Calculated properties

DFT-PBEsol predicts that full-Heusler Fe2NbAl (Fm-3m) has a constant-volume pressure rise per kelvin at 300 K from DFT-PBEsol of 4.62 MPa/K.

DFT-PBEsol predicts that LiNbO2 (P63/mmc) (at 8 GPa) has a minimum optical phonon frequency ω_min at the Γ point (imaginary modes negative) of 83.48 cm^-1, an average κL at 300 K of 36.52 W/(m·K), a κ_lat ⊥ c at 300 K of 49.99 W/(m·K), a c-axis lattice thermal conductivity at 300 K of 9.580 W/(m·K) and a directionally averaged lattice thermal conductivity at 300 K without isotope scattering of 37.20 W/(m·K).